Calculated properties

## Hg₂Cd₂Mg₂Te₅S (C2)
r2SCAN results
unit-cell volume: 787.4 Å³
number of formula units Z: 2
volume per atom: 32.81 Å³

## W₃Ge₄ (I4/mmm)
HSE06 results
volume of the unit cell (14 atoms): 210.0 Å³

## Mo₄Sc₃ (I4/mmm)
r2SCAN results
unit-cell volume (Z = 2): 261.5 Å³

## TiHfFeLiO₆ (R3)
PBEsol results
volume of the conventional unit cell (hexagonal axes): 317.4 Å³
number of atoms in the cell: 30
volume per atom: 10.58 Å³

## AsSeBr (P21/m)
r2SCAN+D3(BJ)-ATM results
conventional cell volume: 161.4 Å³
number of atoms in the cell: 6

## HfSSe (C2/m)
PBE+D3(BJ) results
conventional cell volume (Z = 4): 275.3 Å³

## Ni₂Zr (Fd3̄m)
PBEsol results
unit cell volume: 324.6 Å³
number of formula units Z: 8

## MgCd₂BeSe₄ (Pmm2)
PBEsol results
cell volume: 195.8 Å³
number of formula units Z: 1